Computed values

r²SCAN predicts that Pd₂Fe in I4/mmm, tetragonal has a convex hull distance ΔE_hull of 5 meV/atom, a cohesive energy per atom of 4.44 eV atom⁻¹, a total density of states (TDOS) at E_F of 0.49 per eV per atom, an unrenormalized Sommerfeld coefficient γ_0 of 3.48 mJ/(mol K²) and a crystallographic density D_x of 10.36 g/cm3.
r²SCAN, harmonic, at constant volume gives HfNb2Cu in C2/m a C_v (r2SCAN, harmonic, T = 298 K) of 96.0 J/(mol K).
r²SCAN gives InPt₃Sb₂ in Cmcm, orthorhombic a convex hull distance ΔE_hull of 0.0 meV/atom, a cohesive energy per atom of 4.63 eV atom⁻¹, a total density of states (TDOS) at E_F of 0.37 per eV per atom, an unrenormalized Sommerfeld coefficient γ_0 of 5.22 mJ/(mol K²), a crystallographic density D_x of 12.74 g/cm3 and a formation enthalpy with spin-orbit coupling of -0.500 eV atom⁻¹.
r²SCAN gives CoMgLa₃ in Pm3̄m, cubic a convex hull distance ΔE_hull of 55 meV/atom, a cohesive energy per atom of 3.68 eV atom⁻¹, a total density of states (TDOS) at E_F of 1.18 per eV per atom, an unrenormalized Sommerfeld coefficient γ_0 of 13.95 mJ/(mol K²) and a crystallographic density D_x of 5.30 g/cm3.
r²SCAN predicts that Ru₅FeHf₆ in Immm, orthorhombic has a convex hull distance ΔE_hull of 18 meV/atom, a cohesive energy per atom of 6.93 eV atom⁻¹, a total density of states (TDOS) at E_F of 0.21 per eV per atom, an unrenormalized Sommerfeld coefficient γ_0 of 5.9 mJ/(mol K²), a crystallographic density D_x of 13.56 g/cm3 and a formation enthalpy with spin-orbit coupling of -0.744 eV atom⁻¹.
r²SCAN+rVV10 predicts that ZrCuBa₂Te₅ in Cmc2₁, orthorhombic has a convex hull distance ΔE_hull of 54 meV/atom, a cohesive energy per atom of 4.28 eV atom⁻¹, a total density of states (TDOS) at E_F of 0.39 per eV per atom, an unrenormalized Sommerfeld coefficient γ_0 of 8.37 mJ/(mol K²), a crystallographic density D_x of 6.02 g/cm3 and a formation enthalpy with spin-orbit coupling of -1.270 eV atom⁻¹.
r²SCAN, harmonic gives ordered Mg₀.₈Zn₀.₂S in R3m, rhombohedral a ratio of the frequencies just above and just below the lowest phonon gap in r2SCAN (1 for a gapless spectrum) of 1, a r2SCAN ZPE of 44.9 meV/atom and a DFT (r2SCAN) vibrational entropy at T = 298 K of 52.4 J/(mol K).
r²SCAN predicts that Ag5TeSe6 in C2/m has a convex hull distance ΔE_hull of 20 meV/atom, a cohesive energy per atom of 2.73 eV atom⁻¹, a total density of states (TDOS) at E_F of 0.52 per eV per atom, an unrenormalized Sommerfeld coefficient γ_0 of 14.8 mJ/(mol K²), a crystallographic density D_x of 7.23 g/cm3 and a formation enthalpy with spin-orbit coupling of -0.073 eV atom⁻¹.
PBEsol+DMFT gives Cu₂Co₅ in Immm, orthorhombic a Sommerfeld coefficient of 126.00 mJ/(mol K²).
r²SCAN predicts that CoUP₂ in P4/nmm, tetragonal has a convex hull distance ΔE_hull of 75 meV/atom, a cohesive energy per atom of 5.12 eV atom⁻¹, a total density of states (TDOS) at E_F of 0.60 per eV per atom, an unrenormalized Sommerfeld coefficient γ_0 of 5.64 mJ/(mol K²), a crystallographic density D_x of 9.26 g/cm3 and a formation enthalpy with spin-orbit coupling of -0.887 eV atom⁻¹.
PBEsol+DMFT predicts that Mn₂TaHf in P4/mmm, tetragonal has a Sommerfeld coefficient of 11.752 mJ/(mol K²).
PBEsol+DMFT gives CoYSm in Immm, orthorhombic (biaxially strained by -0.5% in the (100) plane) a Sommerfeld coefficient of 10.176 mJ/(mol K²).
PBEsol+DMFT gives Cu₇Pt₃Co₂ in Cmmm, orthorhombic a Sommerfeld coefficient of 166.3 mJ/(mol K²).
PBEsol+DMFT gives AuRhZr₂ in P4/mmm, tetragonal a Sommerfeld coefficient of 9.244 mJ/(mol K²).
r²SCAN predicts that orthorhombic basic lanthanum carbonate (La(CO3)(OH)) in P2₁2₁2₁, orthorhombic has a phonon entropy S_ph(50 K) of 9.8 J/(mol K), a phonon entropy S_ph(100 K) of 35.0 J/(mol K), a phonon entropy S_ph(200 K) of 84.7 J/(mol K), a phonon entropy S_ph(298 K) of 123.9 J/(mol K), a phonon entropy S_ph(600 K) of 212.1 J/(mol K) and a phonon entropy S_ph(1000 K) of 288.4 J/(mol K).
r²SCAN+rVV10, quasi-harmonic to first order, at constant pressure, with the electrons' part, if any gives SbSiTe3 in R-3 a C_P (r²SCAN, T = 300 K) of 118.5 J/(mol K).
r²SCAN predicts that CdNi₄Y in F4̄3m, cubic has a convex hull distance ΔE_hull of 0.0 meV/atom, a cohesive energy per atom of 4.28 eV atom⁻¹, a total density of states (TDOS) at E_F of 0.49 per eV per atom, an unrenormalized Sommerfeld coefficient γ_0 of 7.02 mJ/(mol K²) and a crystallographic density D_x of 8.56 g/cm3.
PBEsol+DMFT predicts that Rh₄Cr in I4/m, tetragonal has a Sommerfeld coefficient of 22.325 mJ/(mol K²).
r²SCAN gives NiAs-type SnIr a min. optical phonon freq. at Γ (imag. as negative) of 102.8 cm⁻¹, an isotropically averaged linear thermal expansion coefficient (TEC) at room temperature of 7.399 ppm/°C, a linear thermal expansivity normal to the c-axis at room temperature of 7.504 ppm/°C, a linear thermal expansivity along c at room temperature of 7.190 ppm/°C, a thermodynamic Grüneisen parameter γ_th at room temperature of 1.824 and a heat capacity C_p at room temperature of 49.28 J/(mol K).
r²SCAN predicts that IrMgBaSi in P4/nmm, tetragonal has a convex hull distance ΔE_hull of 104 meV/atom, a cohesive energy per atom of 4.43 eV atom⁻¹, a total density of states (TDOS) at E_F of 0.36 per eV per atom, an unrenormalized Sommerfeld coefficient γ_0 of 3.44 mJ/(mol K²), a crystallographic density D_x of 5.77 g/cm3 and a formation enthalpy with spin-orbit coupling of -0.533 eV atom⁻¹.
r²SCAN gives Au₆Ag₂Pt in C2/m, monoclinic a convex hull distance ΔE_hull of 22 meV/atom, a cohesive energy per atom of 3.58 eV atom⁻¹, a total density of states (TDOS) at E_F of 0.29 per eV per atom, an unrenormalized Sommerfeld coefficient γ_0 of 6.21 mJ/(mol K²), a crystallographic density D_x of 17.13 g/cm3 and a formation enthalpy with spin-orbit coupling of -0.031 eV atom⁻¹.
PBEsol+DMFT predicts that Ga₂ZnCoSr in P4/mmm, tetragonal has a Sommerfeld coefficient of 11.660 mJ/(mol K²).
r²SCAN gives Zn₄Cu₅V in P4/mmm, tetragonal a cohesive energy per atom of 3.07 eV atom⁻¹, a total density of states (TDOS) at E_F of 0.28 per eV per atom, an unrenormalized Sommerfeld coefficient γ_0 of 6.5 mJ/(mol K²) and a crystallographic density D_x of 8.34 g/cm3.
r²SCAN predicts that Mo₃WVNb in P2₁/m, monoclinic has a convex hull distance ΔE_hull of 49 meV/atom, a cohesive energy per atom of 6.06 eV atom⁻¹, a total density of states (TDOS) at E_F of 0.50 per eV per atom, an unrenormalized Sommerfeld coefficient γ_0 of 7.08 mJ/(mol K²), a crystallographic density D_x of 10.9 g/cm3 and a formation enthalpy with spin-orbit coupling of -0.066 eV atom⁻¹.